Calculated properties

Fe5Tl [P4/mmm] was studied in PET-OMat-S (machine-learned potential), where its minimum optical phonon frequency ω_min at the Γ point (imaginary modes negative) equals 72.12 1/cm.
Within DFT-r2SCAN, Ag5Zn2Sn [Immm] is found to have a mean atomic volume of 17.7 Å3/atom.